Simulation summary

| crystal | symmetry | method | result |
|---|---|---|---|
| TbNiSi | Pnma | DFT (PBE) | unit cell volume 205.9 Å³; number of formula units Z 4; volume per atom 17.16 Å³ |
| HfZr₂NbO₈ | Pmm2, no. 25 | SevenNet-l3i5 (machine-learned potential) | unit cell volume 138.5 Å³; number of atoms in the cell 12 |